Simulation summary

r2SCAN gives Au$_5$ZnBi (P4/mmm, no. 123) a cell volume of 139.4 Å³ and a number of atoms in the cell of 7. MACE-MPA-0+D3(BJ) (machine-learned potential) predicts that HfZrO$_3$Se (Pmm2, no. 25) has a unit-cell volume (Z = 1) of 96.33 Å³. r2SCAN gives CoNi6Cu (P4/mmm) a cell volume V of 85.20 Å³ and a number of formula units Z of 1. PBEsol gives MgSc$_2$O$_4$ (Fd-3m, no. 227) a cell volume (56 atoms) of 663.3 Å³. PBEsol predicts that fergusonite yttrium niobate has a volume of the conventional unit cell of 289.6 Å³, a number of formula units Z of 4 and a volume per atom of 12.07 Å³. r2SCAN+rVV10 predicts that CsNa2BS3 (Pmmn) has a unit cell volume of 342.9 Å³ and a number of atoms in the cell of 14. PET-OMAD-S (machine-learned potential) predicts that InGa$_2$P$_3$ (P3m1, no. 156) has a unit-cell volume of 131.1 Å³ and a number of atoms in the cell of 6. r2SCAN gives TiRuGa (I4mm, no. 107) a unit cell volume of 87.36 Å³ and a number of formula units Z of 2.